orthorhombic Al1 Mg1 S4 Y1 (Imma) by r2SCAN => Fröhlich coupling constant α for electrons 1.09, binding energy of the electron polaron 52 meV, effective mass of the electron polaron 0.44 m_e, hole polaron coupling constant (Froehlich alpha) 2.08, hole-polaron binding energy E_b 101 meV, mean energy of the longitudinal polar phonons 47 meV
orthorhombic Am1 O4 Sr2 (Pbam) by r2SCAN => spacing between the uppermost valence band and the next one of like spin 0.00 eV
CuTe contact to c-BN (110) by r2SCAN with HSE06 band edges (remark: this method failed its lab check) => electron injection barrier 2.73 eV, hole injection barrier 3.06 eV
rhombohedral Nb1 O4 Zr1 (R3̄m) by SevenNet-l3i5 (machine-learned potential) (remark: without LO-TO splitting) => highest Γ-point phonon frequency 533 cm^-1